DFT results

r²SCAN predicts that CaIrGa (Imma) has a volume-normalised absorption cross-section of a small spherical particle in water over 400–700 nm of 24 μm²/μm³ and a volume-normalised absorption cross-section of a small spherical particle in water over 700–1350 nm of 5.5 μm²/μm³. r²SCAN predicts that La2Cu4InSn3 (P-4m2) has a volume-normalised absorption cross-section of a small spherical particle in water over 400–700 nm of 16 μm²/μm³ and a volume-normalised absorption cross-section of a small spherical particle in water over 700–1350 nm of 7.5 μm²/μm³. r²SCAN predicts that Ta2Nb2Pd (Fmmm) has a volume-normalised absorption cross-section of a small spherical particle in water over 400–700 nm of 14 μm²/μm³ and a volume-normalised absorption cross-section of a small spherical particle in water over 700–1350 nm of 3.7 μm²/μm³. r²SCAN gives Nb₃Pt₂N (P4₁32) a volume-normalised absorption cross-section of a small spherical particle in water over 400–700 nm of 12 μm²/μm³ and a volume-normalised absorption cross-section of a small spherical particle in water over 700–1350 nm of 4.3 μm²/μm³. r²SCAN predicts that Ca2Ir3PdSi4 (P-4m2) has a volume-normalised absorption cross-section of a small spherical particle in water over 400–700 nm of 24 μm²/μm³ and a volume-normalised absorption cross-section of a small spherical particle in water over 700–1350 nm of 4.3 μm²/μm³. r²SCAN predicts that PtAuZn₂ (I4/mmm) has a volume-normalised absorption cross-section of a small spherical particle in water over 400–700 nm of 24 μm²/μm³ and a volume-normalised absorption cross-section of a small spherical particle in water over 700–1350 nm of 3.9 μm²/μm³. r²SCAN gives La4TaN5 (I4) a volume-normalised absorption cross-section of a small spherical particle in water over 400–700 nm of 8.1 μm²/μm³ and a volume-normalised absorption cross-section of a small spherical particle in water over 700–1350 nm of 19 μm²/μm³. r²SCAN predicts that La₂Pt₄AuSb₃ (P4̄m2) has a volume-normalised absorption cross-section of a small spherical particle in water over 400–700 nm of 17 μm²/μm³ and a volume-normalised absorption cross-section of a small spherical particle in water over 700–1350 nm of 6.8 μm²/μm³.